Calculated properties

compound, symmetry, case, theory, remark, result, experiment
Li2MgSiO4, "P21/c, #14", -, DFT-r2SCAN, -, E_form -2.8 eV per atom, -
Ba3SrLa2Te6, C2/m, -, r2SCAN+rVV10, -, mean Bader charge on barium atoms 1.31 e; mean Bader charge on strontium atoms 1.44 e; mean Bader charge on lanthanum atoms 1.64 e; mean Bader charge on tellurium atoms -1.44 e, -
YPd6Si4, "P-6m2, #187", -, DFT-r2SCAN, -, ⟨ε_2^inter⟩ (800–2500 nm) 35, -
CsRbRuO4, P21/m, -, DFT-r2SCAN, -, hole effective mass m_h* at 16° from [100] 33 m_0, -
Sr4As2O, "I4/mmm, #139", "(101)-oriented surface, outermost layer SrO, subsurface Sr, from the bulk band edges", r2SCAN+rVV10, -, E_vac − E_CBM 0.9 eV, -
Li5AlO4, "Pbca, #61", oxygen interstitial (O_i), r2SCAN with HSE06 band edges, -, PL band width W(300 K) for hole capture by the -1 state 0.91 eV, -
HfSiO4, "I41/amd, #141", silicon–vacancy defect pair (SiHf–VHf), PBE0, the host may rearrange around Si_Hf–v_Hf(+2); the host may rearrange around Si_Hf–v_Hf(+1), transition level ε(2+/1+) measured from the VBM 1.07 eV, -
IrPt2Zn, "P4/mmm, #123", -, optB88-vdW, -, calculated energy gap 0.0 eV, -
MgMn2Se3, "P63/mcm, #193", -, DFT-HSE06, -, calculated energy gap 2.6 eV, -
bcc Ar, -, -, evGW0@r2SCAN, -, calculated energy gap 14.2 eV, Ar (solid): band gap = 14.2 eV (between occupied and unoccupied single-particle bands)
CoIr2, P-3m1, 193Ir Mössbauer spectrum, DFT-r2SCAN, -, Ir Mössbauer isomer shift with respect to iridium metal 0.42 mm/s, -
ScZrPt2Sn2, "R3m, #160", 119Sn Mössbauer spectroscopy, DFT-r2SCAN, -, average isomer shift relative to CaSnO3 or SnO2 1.55 mm/s, -